Formula  Symmetry  Case  Method  Phonon frequency at 50% of cumulative κ_lat (grain size 100 nm) [cm-1]  Phonon frequency at 90% of cumulative κ_lat (grain size 100 nm) [cm-1]
orthorhombic Ba2LaInS5  Cmc21  at 600 kelvin  r²SCAN+rVV10  59  126
trigonal Ba3Si6O9N4  P3  at 600 kelvin  DFT (r2SCAN)  61  591
monoclinic AgTiTeO6  C2/c  at 300 kelvin  DFT (r2SCAN)  74  197
rhombohedral CrVO3  R-3  at 600 kelvin  r²SCAN+U  154  305
hexagonal W3MoTe6Se2  P-6m2  at 300 kelvin  r²SCAN+rVV10  68  115
tetragonal BaZnPF  P4/nmm  at 300 kelvin  DFT (r2SCAN)  65  190
trigonal BaCaAg2As2  P-3m1  at 300 kelvin  r²SCAN+rVV10  57  99
orthorhombic CoPdPt2O6  Cmmm  at 600 kelvin  r²SCAN+U  123  389